Simulation summary

Task: estimate the r2SCAN-L result for Ti8Ir2AgAu (space group I4/mmm, #139).
Answer: cell volume 392.3 Å³ and number of atoms in the cell 24

Q: What does PET-OMAD-S (machine-learned potential) give for ZrNb2 (space group Fmmm, #69)?
A: The volume of the conventional unit cell (Z = 4) is 226.4 Å³.

Task: estimate the MACE-MPA-0 (machine-learned potential) result for GaAl4PSb4 (space group R3m, #160).
Answer: unit cell volume (hexagonal axes) 833.7 Å³ and number of atoms in the cell 30

Q: What does GGA-PBEsol give for Ba4N3F (space group Pm-3m, #221)?
A: The unit cell volume is 172.4 Å³, the number of atoms in the cell is 8 and the volume per atom is 21.55 Å³.

Task: estimate the r²SCAN result for RbNbB2O6 (space group P-1, #2).
Answer: volume of the conventional unit cell (Z = 2) 280.2 Å³

Task: estimate the r²SCAN result for Sc5Rh (space group C2/m, #12).
Answer: unit-cell volume 266.4 Å³ and number of formula units Z 2

Task: estimate the r²SCAN result for PbNb2O6 (space group P-31m, #162).
Answer: volume of the conventional unit cell (9 atoms) 130.5 Å³

Task: estimate the r2SCAN+rVV10 result for RbGa2Al5O2N6 (space group Cmc21).
Answer: unit cell volume (64 atoms) 745.6 Å³ and volume per atom 11.65 Å³

Q: What does r²SCAN give for FePd2PtNi4 (space group P2/m, #10)?
A: The unit cell volume is 302.4 Å³ and the number of formula units Z is 3.

Q: What does r²SCAN give for SrYMg2 (space group P4/mmm)?
A: The volume of the unit cell is 127.7 Å³, the number of formula units Z is 1 and the volume per atom is 31.93 Å³.

Q: What does GGA-PBE give for Eu2TeSe (space group R-3m, #166)?
A: The unit cell volume (hexagonal axes) is 376.4 Å³ and the number of formula units Z is 3.

Q: What does GGA-PBEsol give for Ga3Al2P3Sb2 (space group Imm2, #44)?
A: The volume of the conventional unit cell is 468.5 Å³ and the number of atoms in the cell is 20.

Task: estimate the PET-OMat-S (machine-learned potential) result for PbSnMg2Se4 (space group R3m).
Answer: unit-cell volume (hexagonal axes, Z = 3) 596.6 Å³

Q: What does BEEF-vdW give for Bi3Sb2Te2 (space group C2/m)?
A: The cell volume (14 atoms) is 522.1 Å³.

Task: estimate the r²SCAN result for CaRh3Si2 (space group P6/mmm).
Answer: conventional cell volume (6 atoms) 96.41 Å³ and volume per atom 16.07 Å³

Task: estimate the GGA-PBEsol result for CdIn2O4 (space group P-42m).
Answer: cell volume (7 atoms) 121.8 Å³

Q: What does HSE give for MgPbZn4Te6 (space group P3m1, #156)?
A: The volume of the unit cell is 387.2 Å³ and the number of formula units Z is 1.

Q: What does r²SCAN give for CaPdCd2 (space group Pnma, #62)?
A: The conventional cell volume (Z = 4) is 357.4 Å³.

Task: estimate the r²SCAN result for BaRh2SnSb (space group I4mm, #107).
Answer: volume of the unit cell (Z = 2) 245.3 Å³

Q: What does r²SCAN give for CuAu(SeO3)2 (space group P21/c, #14)?
A: The unit-cell volume (20 atoms) is 266.8 Å³.

Task: estimate the GGA-PBE result for D022 TaAl3 (space group I4/mmm, #139).
Answer: volume of the unit cell (8 atoms) 127.2 Å³ and volume per atom 15.90 Å³

Task: estimate the r²SCAN result for olivine-type CaMnGeO4.
Answer: unit cell volume (28 atoms) 365.4 Å³

Q: What does GGA-PBEsol give for L12 AuCu3?
A: The unit-cell volume is 51.94 Å³ and the number of atoms in the cell is 4.

Q: What does r²SCAN give for ZrCo4Sn (space group F-43m, #216)?
A: The unit-cell volume (Z = 4) is 334.1 Å³.